Simulation summary

Crystal; Space group; Functional; Average volume per atom [Å^3/atom]
In4 Mg2 S7 Se1; Cm; r²SCAN; 23